* C14H24CuN2O10S4 (P-1, no. 2): r2SCAN+rVV10 stiffness coefficient c45 0.7 GPa, stiffness coefficient c46 1.9 GPa, stiffness coefficient c56 -1.5 GPa
* VTe2 (R3m, no. 160): r2SCAN+rVV10 stiffness coefficient c11 91.2 GPa, stiffness coefficient c12 30.5 GPa, stiffness coefficient c13 21.1 GPa, stiffness coefficient c33 27.3 GPa, stiffness coefficient c44 12.9 GPa, stiffness coefficient c14 2.7 GPa
* Ba2In3Ge (Cm): r²SCAN stiffness coefficient c11 71.5 GPa, stiffness coefficient c12 16.0 GPa, stiffness coefficient c13 18.1 GPa, stiffness coefficient c22 69.4 GPa, stiffness coefficient c23 28.9 GPa, stiffness coefficient c33 48.6 GPa
* V3SnO9 (Cc, no. 9): r2SCAN+U and HSE06 stiffness coefficient c46 1.2 GPa
* MoMg2SrN4 (Pmn21, no. 31): r²SCAN stiffness coefficient c11 189 GPa, stiffness coefficient c12 109 GPa, stiffness coefficient c13 91.8 GPa, stiffness coefficient c22 126 GPa, stiffness coefficient c23 53.0 GPa, stiffness coefficient c33 175 GPa
* Zn2Ni4Y3 (C2/m, no. 12): r²SCAN stiffness coefficient c11 135 GPa, stiffness coefficient c12 75.6 GPa, stiffness coefficient c13 68.7 GPa, stiffness coefficient c22 163 GPa, stiffness coefficient c23 89.0 GPa, stiffness coefficient c33 143 GPa
* Ba2CuSi3 (Fmmm): r²SCAN stiffness coefficient c44 35.9 GPa, stiffness coefficient c55 52.4 GPa, stiffness coefficient c66 35.7 GPa
* Sc6As3P2Se (C2/m): r²SCAN stiffness coefficient c44 86.9 GPa, stiffness coefficient c55 59.7 GPa, stiffness coefficient c66 56.7 GPa, stiffness coefficient c15 14.0 GPa, stiffness coefficient c25 -7.7 GPa, stiffness coefficient c35 -6.1 GPa
* Au6ZnSn (C2/m): r²SCAN (remark: elastically unstable) stiffness coefficient c46 1.6 GPa
* GaMn2ZnO6 (P1, no. 1): r2SCAN+U stiffness coefficient c44 74.2 GPa, stiffness coefficient c55 63.6 GPa, stiffness coefficient c66 102 GPa, stiffness coefficient c14 -3.2 GPa, stiffness coefficient c15 2.8 GPa, stiffness coefficient c16 -16.8 GPa
* AuCa2Si (R3m, no. 160): r2SCAN+rVV10 stiffness coefficient c11 90.1 GPa, stiffness coefficient c12 20.7 GPa, stiffness coefficient c13 22.4 GPa, stiffness coefficient c33 27.3 GPa, stiffness coefficient c44 7.8 GPa, stiffness coefficient c14 2.5 GPa
* Ru5Nb (Cmmm, no. 65): r²SCAN stiffness coefficient c11 432 GPa, stiffness coefficient c12 216 GPa, stiffness coefficient c13 241 GPa, stiffness coefficient c22 421 GPa, stiffness coefficient c23 225 GPa, stiffness coefficient c33 423 GPa
* Au5In2Ga (P1): r²SCAN stiffness coefficient c11 119 GPa, stiffness coefficient c12 62.4 GPa, stiffness coefficient c13 87.8 GPa, stiffness coefficient c22 96.8 GPa, stiffness coefficient c23 76.8 GPa, stiffness coefficient c33 154 GPa
* YLiKF5 (P21/c, no. 14): r²SCAN stiffness coefficient c11 90.9 GPa, stiffness coefficient c12 37.1 GPa, stiffness coefficient c13 48.5 GPa, stiffness coefficient c22 82.8 GPa, stiffness coefficient c23 32.6 GPa, stiffness coefficient c33 104 GPa
* MnFeTiP3O12 (R3c, no. 161): r2SCAN+U stiffness coefficient c11 244 GPa, stiffness coefficient c12 111 GPa, stiffness coefficient c13 91.4 GPa, stiffness coefficient c33 209 GPa, stiffness coefficient c44 53.4 GPa, stiffness coefficient c14 -2.0 GPa
* Ta2Pt (Fmmm): r²SCAN stiffness coefficient c44 69.6 GPa, stiffness coefficient c55 101 GPa, stiffness coefficient c66 86.9 GPa
* V2WCr3 (Cmmm): r²SCAN stiffness coefficient c44 56.4 GPa, stiffness coefficient c55 54.7 GPa, stiffness coefficient c66 120 GPa
* HgAg2SiTeS3 (Cm, no. 8): r2SCAN+rVV10 stiffness coefficient c44 21.8 GPa, stiffness coefficient c55 16.3 GPa, stiffness coefficient c66 9.2 GPa, stiffness coefficient c15 0.5 GPa, stiffness coefficient c25 1.6 GPa, stiffness coefficient c35 0.8 GPa
* BiAu2SrSb (P21/m, no. 11): r2SCAN+rVV10 stiffness coefficient c11 89.1 GPa, stiffness coefficient c12 62.7 GPa, stiffness coefficient c13 54.4 GPa, stiffness coefficient c22 96.0 GPa, stiffness coefficient c23 50.2 GPa, stiffness coefficient c33 94.4 GPa
* Ga2Ir4Sr3 (C2/m, no. 12): r²SCAN stiffness coefficient c44 40.1 GPa, stiffness coefficient c55 33.5 GPa, stiffness coefficient c66 25.3 GPa, stiffness coefficient c15 -12.7 GPa, stiffness coefficient c25 13.6 GPa, stiffness coefficient c35 24.2 GPa
* Al4Pd2YCa (Amm2, no. 38): r²SCAN stiffness coefficient c44 36.8 GPa, stiffness coefficient c55 43.0 GPa, stiffness coefficient c66 79.0 GPa
* Al3Na4Si3O12Cl (P-43n, no. 218): r²SCAN stiffness coefficient c11 91.7 GPa, stiffness coefficient c12 43.1 GPa, stiffness coefficient c44 35.5 GPa
* Zn3Sr2Ge (Pmm2, no. 25): r²SCAN stiffness coefficient c11 102 GPa, stiffness coefficient c12 20.8 GPa, stiffness coefficient c13 29.1 GPa, stiffness coefficient c22 64.9 GPa, stiffness coefficient c23 25.5 GPa, stiffness coefficient c33 94.9 GPa
* Sn2Ni4SrBa (P-6m2, no. 187): r²SCAN stiffness coefficient c11 157 GPa, stiffness coefficient c12 73.6 GPa, stiffness coefficient c13 21.7 GPa, stiffness coefficient c33 94.9 GPa, stiffness coefficient c44 14.0 GPa
* MoZnBa2N4 (Pmmn, no. 59): r²SCAN (remark: elastically unstable) stiffness coefficient c44 -29.8 GPa, stiffness coefficient c55 47.5 GPa, stiffness coefficient c66 47.5 GPa
* Sc4GeSe2S (P2/m, no. 10): r²SCAN stiffness coefficient c44 71.6 GPa, stiffness coefficient c55 70.9 GPa, stiffness coefficient c66 59.6 GPa, stiffness coefficient c15 -18.5 GPa, stiffness coefficient c25 18.7 GPa, stiffness coefficient c35 1.0 GPa
* Al3Ag2Y2 (C2/m, no. 12): r²SCAN stiffness coefficient c11 142 GPa, stiffness coefficient c12 60.9 GPa, stiffness coefficient c13 44.1 GPa, stiffness coefficient c22 148 GPa, stiffness coefficient c23 58.8 GPa, stiffness coefficient c33 154 GPa
* RuMo2V3 (P4/mmm, no. 123): r²SCAN stiffness coefficient c11 434 GPa, stiffness coefficient c12 165 GPa, stiffness coefficient c13 153 GPa, stiffness coefficient c33 440 GPa, stiffness coefficient c44 54.7 GPa, stiffness coefficient c66 74.6 GPa
* Mo6ScS8 (R-3, no. 148): r²SCAN stiffness coefficient c11 124 GPa, stiffness coefficient c12 54.8 GPa, stiffness coefficient c13 78.2 GPa, stiffness coefficient c33 254 GPa, stiffness coefficient c44 58.1 GPa, stiffness coefficient c14 28.1 GPa
* Ca4N2HBr (R-3m, no. 166): r²SCAN stiffness coefficient c11 136 GPa, stiffness coefficient c12 36.9 GPa, stiffness coefficient c13 23.8 GPa, stiffness coefficient c33 90.0 GPa, stiffness coefficient c44 32.3 GPa, stiffness coefficient c14 1.4 GPa
* Pt6CuSn (P4/mmm): r²SCAN stiffness coefficient c11 291 GPa, stiffness coefficient c12 203 GPa, stiffness coefficient c13 204 GPa, stiffness coefficient c33 279 GPa, stiffness coefficient c44 77.3 GPa, stiffness coefficient c66 72.4 GPa
* Pt2RuMg8 (Immm, no. 71): r²SCAN stiffness coefficient c11 130 GPa, stiffness coefficient c12 59.6 GPa, stiffness coefficient c13 64.7 GPa, stiffness coefficient c22 111 GPa, stiffness coefficient c23 65.7 GPa, stiffness coefficient c33 104 GPa